| Formula | Symmetry | Case | Theory | Remark | Result |
|---|---|---|---|---|---|
| W2O3(PO4)2 | Pnma | - | r²SCAN shifted to the HSE06 gap | - | refractive index along the a axis at 589 nm 1.96; n (E ∥ b, λ = 589 nm) 1.93; index of refraction along c at a wavelength of 589 nm 1.99 |
| BaWN3 | P21/c | - | DFT-HSE06 | - | theoretical direct gap Eg^dir 2.33 eV |
| Ba2Pt2Sn | C2/c | - | DFT-r2SCAN | - | σ_abs/V for a small spherical nanoparticle in water at λ = 400–700 nm 21 μm²/μm³; σ_abs/V for a small spherical nanoparticle in water at λ = 700–1350 nm 5.4 μm²/μm³ |
| Nb2Pd3 | I4/mmm | - | DFT-r2SCAN | - | reflectance at 450 nm 52 %; reflectance at 550 nm 62 %; reflectance at 633 nm 68 %; reflectance at 650 nm 69 % |
| Ti3Ir3Al2 | P4/mmm | double counting: fixed, bands: r2scan, kelvin: 600 | r²SCAN+DMFT at 600 K with a fixed double counting | - | smaller of the magnetic-ion shares of the valence and conduction band edge states in DMFT, taken as 0 when no gap exists or a wide band sets it 0.00 % |
| Ni3Pt4Cu | P4/mmm | +1% uniaxial strain along [001] | DFT-PBEsol | - | V/N 13.0 Å³/atom |
| CuIrSiS4 | Imma | temperature: 600 K | DFT-r2SCAN | - | phonon frequency at 50% of cumulative κ_lat (grain size 100 nm) 74 cm-1; phonon frequency at 90% of cumulative κ_lat (grain size 100 nm) 192 cm-1 |
| InAl3As4 | P-43m | As_In, under the most favorable growth conditions for the defect | r²SCAN with HSE06 band edges | - | formation energy ΔEf with the Fermi level at the center of the bandgap 1.42 eV |
| Er2CuGe4O12 | P-1 | - | DFT-r2SCAN | 4f levels left out; 4f moments left out | ∂Eg/∂p 10.2 meV/GPa; theoretical dE_g/d ln V -0.96 eV; d ln μ/d ln V of the magnetic moment μ 0.03; B 94.4 GPa |
| Fe4Ir | I4/m | -1.2% biaxial strain parallel to (100) | PBEsol+DMFT | - | maximum dynamically screened moment of a d shell in the paramagnetic state 1.927 μ_B; maximum instantaneous local moment of a d shell 2.416 μ_B |
| K2LiBO3 | C2 | valence-band holes | HSE06+SOC | The holes are so heavy that they may hop rather than move in bands, which the calculation assumes | peak τ-scaled power factor σS²/τ at 300 K 9.5 ×10¹⁰ W/(m K² s); peak τ-scaled power factor σS²/τ at 600 K 8.6 ×10¹⁰ W/(m K² s); peak τ-scaled power factor σS²/τ at 900 K 7.8 ×10¹⁰ W/(m K² s) |
| Ba2Cu3Se2Te2 | I4/mmm | in the Ba2Ag3Se2Te2 lattice | DFT-r2SCAN | - | average nearest-neighbor distance 2.848 angstrom; ⟨d⟩ from the Cu site to its 4 NNs 2.759 angstrom |
| RbCsAu4P2 | I-4m2 | - | DFT-r2SCAN | - | theoretical energy gap 1.40 eV |
| Hf2Pd/AlN(0001) contact | - | - | DFT-r2SCAN | - | specific interface energy γi 1.87 J/m^2 |
| ZnInSn | P4/nmm | - | PET-OMAD-S (machine-learned potential) | - | ΔEf 0.11 eV atom⁻¹ |
| CaBe2P2 | P-3m1 | - | DFT-PBEsol | - | V/N 15.6 Å³/atom |